Simulation summary

Formula; Symmetry; System; Theory; Remark; Result
tetragonal TiNi14Sn; P4/mmm; -; r²SCAN; -; "sizes of spin moments (with spin-orbit coupling, Ti) 0.21 μB; net spin moment (with spin-orbit coupling) 6.80 μB per formula unit"
Y2Ir5InSi2; P4/mbm; -; r²SCAN; -; theoretical band gap 0.00 eV
Sr3GeO; Imma; -; HSE06; -; theoretical band gap 0.59 eV
tetragonal NbV3Re4(100); I4/mmm; -; r²SCAN; -; work function 4.79 eV
orthorhombic TaHfMo2P4; Pmm2; -; PBEsol; -; "lowest optical phonon at the zone centre (negative if imaginary) 102.9 cm⁻¹; electron-phonon coupling constant λ 0.254; electrons' mean free path at 300 K 8.403 nm"
tetragonal Hf2Pd3Ag; P4mm; -; LAK; -; density of states within about 0.2 eV of the Fermi level 0.337 states/eV per atom
orthorhombic LaMgCu2; Pmmn; -; r²SCAN; -; "states at the Fermi level per eV per atom of its element (La 4f) 0.11; states at the Fermi level per eV per atom of its element (Cu 3d) 0.091"
YNi7O12; Im-3; -; HSE06; -; sizes of the largest moments within atomic spheres (Ni) 1.11 μB
trigonal Hf6ON2; P-31m; -; r²SCAN; -; resistivity times mean free path along worst axis 20.1 ×10⁻¹⁶ Ω m²
chalcopyrite AuInTe2; -; -; r2SCAN+rVV10; -; bulk modulus 52 GPa
perovskite strontium hafnium sulfide; -; Li replacing Sr, at the allowed chemical potentials that minimize its formation energy; r2SCAN with HSE06 band edges; further charges may be stable; "formation energy with Fermi level at valence band top (charge +3) -0.32 eV; formation energy with Fermi level at valence band top (charge +1) 1.16 eV; formation energy with Fermi level at valence band top (charge -1) 2.15 eV"
orthorhombic HoCuS2(101); Pnma; outermost layer S, subsurface Cu, from the bulk band edges; r²SCAN; 4f levels left out; surface ionization energy 5.52 eV
β-tellurium trioxide; -; -; r²SCAN; -; "band gap's slope at 300 K -0.77 meV/K; band gap's zero point shift -480 meV; band gap's shift at 300 K -601 meV; band gap's change from 0 to 300 K -121 meV; mean electronic permittivity 4.50"
monoclinic NiIr2; C2/m; -; r²SCAN; -; "log moment slope with log volume 6.74; hydrostatic bulk modulus 304 GPa"
HfSc2PdCu2Zn3; Amm2; -; SevenNet-0 (machine-learned potential); -; volume 16.7 Å³ per atom
tetragonal IrNi2InB; P4/mmm; -; HSE06; -; volume 12.5 Å³ per atom
monoclinic praseodymium niobate; -; -; r²SCAN; -; formation energy -3.40 eV per atom
orthorhombic BeVF4; Cmcm; -; r2SCAN+rVV10; -; lowest optical vibration 130 cm⁻¹
hexagonal TbRu3B2; P6/mmm; -; r²SCAN; -; "mean Bader charge (Tb) 1.55 e; mean Bader charge (Ru) -0.32 e; mean Bader charge (B) -0.30 e"
orthorhombic AuGeS; Pmn2_1; temperature: 600 K; r²SCAN; "metallic, and in good metals electrons carry most of the heat; the lattice part leaves out scattering by electrons, so may be too high"; "lattice thermal conductivity (a) 1.6 W/(m K); lattice thermal conductivity (b) 1.2 W/(m K); lattice thermal conductivity (c) 1.8 W/(m K)"
tetragonal TbBi2O4Cl; P4/mmm; -; r²SCAN; -; "field gradient Vzz (Bi) -25.2 ×10²¹ V/m²; field gradient's asymmetry (Bi) 0.00; quadrupole coupling size (Bi) 257 MHz; highest NQR line (Bi) 42.8 MHz; field gradient Vzz (O) 6.68 ×10²¹ V/m²; field gradient's asymmetry (O) 0.94"
trigonal AcCoIO6; P312; -; r²SCAN; -; "electrons per atom (filled shells, I 5p) 1.4; band centre from the valence band top (filled shells, I 5p) -7.85 eV; electrons per atom (filled shells, O 2p) 4.8; band centre from the valence band top (filled shells, O 2p) -4.17 eV"
monoclinic La2CeSn3Bi6; C2/m; -; r²SCAN; -; "density of states within about 0.4 eV of the Fermi level 0.915 states/eV per atom; shear modulus (Hill average) 14.09 GPa; Young's modulus (Hill average) 38.98 GPa; highest zone-centre vibration of the computed cell 113.7 cm⁻¹; energy of mixing from LaSnBi2 and CeSnBi2 in the P4/mmm structure -2.073 meV/atom; Poisson's ratio (Hill average) 0.384"
cubic TaNiRuZn; F-43m; -; r²SCAN; -; "nearest neighbours (Ni–Zn) 2.62 Å; nearest neighbours (Ta–Ni) 2.62 Å; nearest neighbours (Ta–Ru) 2.62 Å"